Calculated properties

According to r2SCAN+rVV10, C15 PrMg₂(100) covered by tetragonal YSi₂(001) has a work of separation per unit area of 2.14 J/m^2, a shortest interatomic distance across the interface of 2.71 Å and a work function of YSi₂ minus that of PrMg₂ of 1.61 eV.

At the r2SCAN+rVV10 level, Pna21 CdP2(100) on Cmc21 Bi2SiO5(110), fit 2 shows a work of separation per unit area of 0.877 J/m^2, a shortest interatomic distance across the interface of 2.16 Å and an interface dipole potential step ΔV of 0.620 eV.

According to r2SCAN+rVV10, Pnma SrY2O4(001) on Pmn21 Cu2HgSiSe4(110) has a work of separation per unit area of 0.67 J/m^2, a shortest interatomic distance across the interface of 1.86 Å and an interface dipole potential step ΔV of -0.78 eV.

According to r2SCAN+rVV10, V(110)/baddeleyite-structured ZrO₂(1̄11) (remark: this method failed a lab check: a work of adhesion's change between two substrates) has an interface separation energy of 2.62 J/m^2, a W_ad (capped at 2γ_metal) of 2.62 J/m^2 and an angle of contact of 95.9 °.

At the r2SCAN+rVV10 level, Fm-3m Rb2Se(110) on C2/m Ga2O3(100) shows a work of separation per unit area of 0.76 J/m^2, a shortest interatomic distance across the interface of 2.53 Å and an interface dipole potential step ΔV of -1.77 eV.

At the r2SCAN+rVV10 level, Au(001)/Pd₂Si(112̄1) shows an interface separation energy of 2.61 J/m^2, a W_ad (capped at 2γ_metal) of 2.61 J/m^2, an angle of contact of 29 ° and an interlayer distance at the interface of 1.83 Å.

At the r2SCAN+rVV10 level, orthorhombic MgSiN₂(100) covered by hexagonal GaN(101̄0) shows a work of separation per unit area of 4.13 J/m^2, a shortest interatomic distance across the interface of 1.78 Å and an interface dipole potential step ΔV of 0.809 eV.

At the r2SCAN+rVV10 level, hexagonal NiAs(101̄0) covered by bcc Mo(110) shows a work of separation per unit area of 3.28 J/m^2, a shortest interatomic distance across the interface of 2.49 Å and a work function of Mo minus that of NiAs of -0.270 eV.

According to r2SCAN+rVV10, hexagonal BN(0001) covered by orthorhombic RuB₂(100) (remark: this method failed a lab check: work of separation) has a work of separation per unit area of 0.46 J/m^2.